Calculated properties

Calculations on neutral antisite tellurium on the magnesium sublattice (TeMg) (site 1 of 2) in Mg2CdZnTe4 (magnesium cadmium zinc telluride) in Pm, no. 6 (simulation box of 32 atoms) with GGA-PBEsol yield a mean outward shift of the defect site's first shell of neighbours of 0.169 Å and a largest shift of a host atom of 0.352 Å.
Calculations on SrHgO2 in R-3m with r²SCAN yield a hole self-trapping energy of 0.20 eV and a depth of the self-trapped hole's level of 0.84 eV.
With r²SCAN, we obtain for EuVHO2 in P4/mmm, no. 123 a net moment of 0.00 μB per atom.
With GGA-PBEsol, we obtain for the Ta-Ag-Co compound TaAgCo2 in P4/mmm, no. 123 an energy of formation of 0.04 eV per atom.
Calculations on LiAgPo in F-43m, no. 216 with r²SCAN+rVV10 yield a volume of 25.6 Å³ per atom.
With r²SCAN, we obtain for L12 ScIr3 in Pm-3m a volume of 15.0 Å³ per atom.
With r²SCAN, from the optical spectrum, we obtain for the Y-Pt-Ga compound YPt2Ga2 in I4/mmm, no. 139 a plasma energy of the free electrons of 6.26 eV.
With r²SCAN+rVV10, we obtain for CuFe2O2F4 in P42/mnm, no. 136 a density of 4.85 g/cm³, an energy above competing phases of 42 meV/atom and a cohesive energy of 4.60 eV/atom.
Calculations on a two-dimensional crystal of VSn2S6 (vanadium tin sulfide) in C2/m, no. 12 (1-layer-thick film) with PBE+D3(BJ) yield a cleavage energy of 0.37 J/m².
With GGA-PBEsol, we obtain for wurtzite cadmium(II) selenide a lowest optical phonon at the zone centre (negative if imaginary) of 29.81 cm⁻¹, a mean lattice thermal conductivity at 300 K of 7.580 W/(m K), a lattice thermal conductivity across the c axis at 300 K of 7.299 W/(m K), a lattice thermal conductivity along the c axis at 300 K of 8.143 W/(m K) and a mean lattice thermal conductivity at 300 K with a single isotope of each element of 7.794 W/(m K). Experimentally, it has a thermal conductivity of 0.063 W/(cm K), or 6.3 W/(m K) (300 K), a thermal conductivity of 6.2 W/(m K) (hexagonal, point group 6mm, single crystal, in the basal plane, 293 K) and a thermal conductivity of 6.9 W/(m K) (hexagonal, single crystal, along c, undoped).
Calculations on HfWAlC (hafnium tungsten aluminum carbide) in P-6m2, no. 187 with GGA-PBEsol yield a lowest optical phonon at the zone centre (negative if imaginary) of 58.20 cm⁻¹, a resistivity from phonons at 300 K (in the basal plane) of 51.46 μΩ cm, a resistivity from phonons at 300 K (along c) of 98.19 μΩ cm, an electron-phonon coupling constant λ of 0.803 and an electrons' mean free path at 300 K of 2.541 nm.
Calculations on the Cu-Al compound Cu2Al3 in P-3m1, no. 164 (ε_biax = +1% in the (0001) plane) with PET-MAD-S 1.6 (machine-learned potential) yield an energy relative to the unstrained cell of 2.273 meV/atom and a mean in-plane stress, positive in tension of 2.440 GPa.